DFT results

formula & symmetry & theory & remark & result \\
\hline
Rb3La3UTe8 & R-3m & r2SCAN+rVV10 & - & unit cell volume (hexagonal axes) 1908 Å³; number of formula units Z 3; volume per atom 42.40 Å³ \\
LaNiSbO$_6$ & P312, trigonal & DFT (r2SCAN) & - & unit cell volume 116.6 Å³; number of formula units Z 1 \\
MoIrPt$_8$ & P4/m, tetragonal & DFT (PBEsol) & - & unit cell volume 148.8 Å³; number of atoms in the cell 10 \\
Fe$_2$Co$_3$PtNi$_2$ & Cmmm, orthorhombic & DFT-LDA & - & unit cell volume 174.2 Å³; number of atoms in the cell 16 \\
Y3C & R-3m & MACE-MPA-0 (machine-learned potential) & - & unit cell volume (hexagonal axes, 12 atoms) 312.2 Å³; volume per atom 26.02 Å³ \\
cubic BaZrO3 & Pm-3m & DFT (PBE) & - & unit cell volume (Z = 1) 75.75 Å³ \\
MnIr$_2$ & Cmmm, orthorhombic & DFT-LDA & doubtful & unit cell volume (Z = 4) 153.5 Å³ \\
Nb$_2$AsP & Imm2, orthorhombic & SevenNet-0 (machine-learned potential) & - & unit cell volume 411.0 Å³; number of formula units Z 6 \\
MgGa & Pm$\bar{3}$m, cubic & PET-OMat-S (machine-learned potential) & - & unit cell volume 39.04 Å³; number of atoms in the cell 2 \\
RbK2Yb3S6 & C2/m & HSE12 & - & unit cell volume (Z = 2) 636.6 Å³; volume per atom 26.52 Å³ \\
AuBr$_2$Cl & I4/mcm, tetragonal & r2SCAN+rVV10 & - & unit cell volume 948.2 Å³; number of atoms in the cell 32; volume per atom 29.63 Å³ \\
Sn$_2$Ge$_3$Si$_3$ & Pm, monoclinic & PET-OMat-S (machine-learned potential) & - & unit cell volume 203.0 Å³; number of formula units Z 1 \\
AgAl3Bi2Se2 & P-4m2 & DFT-LDA & - & unit cell volume (Z = 1) 216.4 Å³ \\
RbGeBiI$_6$ & P312, trigonal & DFT (r2SCAN) & - & unit cell volume (9 atoms) 429.7 Å³ \\
Ta & Im-3m & optB88-vdW & - & unit cell volume (2 atoms) 36.36 Å³ \\
HfZr$_5$C$_3$O$_2$ & Cm, monoclinic & hybrid DFT (HSE06) & - & unit cell volume (Z = 2) 297.6 Å³ \\